We ran r2SCAN on monoclinic CaAu11Al (C2/m) and found that its DOS at the Fermi level is 0.27 per eV per atom.

We ran PBE on paraelectric SbSI (remark: from a calculation that gave no moduli) and found that its elastic constant C11 is 9.4 GPa, its elastic constant C12 is 1.1 GPa, its elastic constant C13 is 3.0 GPa, its elastic constant C33 is 7.2 GPa, its elastic constant C44 is 3.5 GPa and its elastic constant C66 is 0.1 GPa.